{"compound": "PPb3Zr5", "space_group": "No. 193", "system": "neutral missing Zr atom (V_Zr) (17-fold site), 36-atom cell, from the pure elements", "method": "GGA-PBEsol", "defect formation energy [eV]": 2.68}
{"compound": "ScIrCoB2", "space_group": "I-4m2", "system": "neutral Co vacancy, 25-atom cell, from the pure elements", "method": "HSE", "remark": "doubtful: it includes the strain energy of another functional's geometry", "defect formation energy [eV]": 1.94}
{"compound": "ordered Zr0.625Ti0.375N", "space_group": "No. 35", "system": "neutral missing N atom (V_N) (site 2 of 4), 32-atom cell, from the pure elements", "method": "r2SCAN+D3(BJ)-ATM", "defect formation energy [eV]": 3.36}
{"compound": "Al8Hf3Sc", "space_group": "No. 156", "system": "neutral missing Hf atom (V_Hf) (next to 12 Al, 1 Hf and 3 Sc), 36-atom cell, from the pure elements", "method": "HSE", "remark": "doubtful: it includes the strain energy of another functional's geometry", "defect formation energy [eV]": 2.32}
{"compound": "ordered Zn2Sn0.5Ge0.5O4", "space_group": "No. 12", "system": "neutral missing O atom (V_O) (next to 1 Sn and 3 Zn), 28-atom cell, from the pure elements", "method": "r²SCAN", "defect formation energy [eV]": 3.97}
{"compound": "NiPZr2", "space_group": "No. 11", "system": "neutral missing Ni atom (V_Ni), Ni-rich", "method": "r²SCAN", "defect formation energy [eV]": 1.79}
{"compound": "Pt5RuTi2", "space_group": "No. 55", "system": "neutral Ti-on-Ru antisite (Ti_Ru), 32-atom cell, from the pure elements", "method": "GGA-PBEsol", "defect formation energy [eV]": -0.64}
{"compound": "ordered In0.125Ga0.875P0.625As0.375", "space_group": "No. 8", "system": "neutral missing P atom (V_P) (site 5 of 5), 32-atom cell, from the pure elements", "method": "HSE", "remark": "doubtful: it includes the strain energy of another functional's geometry", "defect formation energy [eV]": 3.50}
{"compound": "Al4CaMg8", "space_group": "No. 12", "system": "neutral Ca-on-Mg antisite (Ca_Mg) (14-fold site), 26-atom cell, from the pure elements", "method": "SevenNet-0 (machine-learned potential)", "defect formation energy [eV]": -0.18}
{"compound": "AsCu3Pd4", "space_group": "No. 139", "system": "neutral Pd-on-Cu antisite (Pd_Cu) (next to 1 As, 5 Cu and 8 Pd), 32-atom cell, from the pure elements", "method": "DFT-LDA", "defect formation energy [eV]": 0.12}
{"compound": "Ga4Pd3Pt", "space_group": "No. 146", "system": "neutral missing Pt atom (V_Pt), 32-atom cell, from the pure elements", "method": "r²SCAN", "defect formation energy [eV]": 1.82}
{"compound": "Sr2Pt3AuAs4", "space_group": "P-4m2", "system": "neutral Sr-on-Au antisite, 40-atom cell, from the pure elements", "method": "GGA-PBEsol", "defect formation energy [eV]": -0.22}